optPBE-vdW run on LaAgN (space group P4/nmm) finished: unit cell volume (6 atoms) = 114.2 Å³
r2SCAN run on CeHfTi₂O₈ (space group I-4) finished: conventional cell volume (24 atoms) = 273.8 Å³, volume per atom = 11.41 Å³
PET-OMAD-S (machine-learned potential) run on YPt₅ (space group P6/mmm) finished: unit cell volume = 106.1 Å³, number of formula units Z = 1
r2SCAN run on Mg2Rh (space group I4/mmm) finished: unit cell volume (Z = 2) = 101.3 Å³
PBEsol run on MnV₃P₂ (space group I4mm) finished: volume of the conventional unit cell (12 atoms) = 147.2 Å³
SevenNet-l3i5 (machine-learned potential) run on Cs2IrCl3I3 (space group R3m) finished: volume of the unit cell (hexagonal axes, 27 atoms) = 1052 Å³, volume per atom = 38.97 Å³
r2SCAN+rVV10 run on Pd₂HfTaSe₆ (space group C2/m) finished: cell volume V (40 atoms) = 913.6 Å³
r2SCAN+U run on Fe₃(AsO₃)(AsO₄)₂ (space group P1) finished: cell volume = 256.5 Å³, number of formula units Z = 1
r2SCAN run on Cu₄SbP₁₀ (space group R3m) finished: cell volume V (hexagonal axes, Z = 3) = 810.5 Å³
HSE06 run on KUF6 (space group R-3) finished: cell volume (hexagonal axes, Z = 3) = 427.2 Å³, volume per atom = 17.80 Å³
r2SCAN run on Hf₂TiAu₂C₂ (space group R-3m) finished: conventional cell volume (hexagonal axes) = 313.9 Å³, number of atoms in the cell = 21
r2SCAN+rVV10 run on Ba2LaRh3Si3 (space group Pmmn) finished: unit-cell volume (Z = 2) = 465.7 Å³
PBE run on Ni₂GeSi (space group Pmc2₁) finished: conventional cell volume = 103.8 Å³, number of formula units Z = 2, volume per atom = 12.97 Å³
GAM run on Ti3MoRu2 (space group P4/mmm) finished: unit cell volume = 90.02 Å³, number of atoms in the cell = 6, volume per atom = 15.00 Å³
HSE06 run on Na₂MgSiTe₄ (space group I-4) finished: volume of the unit cell (16 atoms) = 557.4 Å³, volume per atom = 34.84 Å³
r2SCAN run on Ag₂Pb₂NpO₆ (space group C2/m) finished: volume of the conventional unit cell = 442.0 Å³, number of atoms in the cell = 22